Compound	Symmetry	Theory	Remark	Total spin moment per formula unit [μB]
BaSrRhTaO6	F-43m, no. 216	r2SCAN meta-GGA	-	0.00
Sb2P9	C2/c, no. 15	vdW-DF3-opt2	-	0.00
CsScMnF6	Imma	r2SCAN meta-GGA	-	0.00
PtAu3H2	Cmcm, no. 63	r2SCAN+D4	-	0.00
Mn6Co5Rh	Immm, no. 71	r2SCAN meta-GGA	-	24.47
Ta9Ru7	Pm-3m, no. 221	r2SCAN meta-GGA	-	2.23
Nb3Mn2Fe	P4/mmm	optB88-vdW+SOC	-	0.64
CrZr31N32	Pm-3m, no. 221	r2SCAN meta-GGA	the magnetic order is undecided	0.00
KNdGeS4	P21	r2SCAN meta-GGA	4f moments left out	0.00
Mg2Co2NiSi	Cmcm, no. 63	DFT (PBEsol)	-	0.00
K2As2P	C2/m	DFT (PBE)	-	0.00
Na2HfS3	C2/m, no. 12	HSE06 hybrid DFT	-	0.00